Computed values

compound & symmetry & system & functional & result \\
\hline
triclinic CaAg$_{8}$Cd$_{3}$Zn$_{12}$Ga$_{8}$S$_{32}$ & P1 & - & r2SCANh & calculated band gap with spin-orbit coupling 2.72 eV; density 4.38 g/cm³; energy above competing phases 20 meV/atom \\
HfCoCuIn & F-43m & - & DFT (r2SCAN) & calculated band gap with spin-orbit coupling 0.00 eV \\
rhombohedral Ge$_{2}$P$_{2}$Se$_{6}$ & R$\bar{3}$ & - & HSE06+D3 & calculated band gap with spin-orbit coupling 1.51 eV; energy above competing phases 47 meV/atom \\
ZnSn$_{0.625}$Ge$_{0.375}$As$_{2}$ & I$\bar{4}$2d & substitutionally disordered alloy & hybrid DFT (HSE06) & calculated band gap with spin-orbit coupling 0.76 eV; calculated gap bowing 0.18 eV \\